Simulation summary

Task: estimate the r2SCAN+rVV10 result for a (0001) slab of InSiTe3 (space group No. 162) (terminated by 3 Te over Si).
Answer: cleavage energy 17.4 meV/Å² and tensile surface stress averaged over directions 0.0 N/m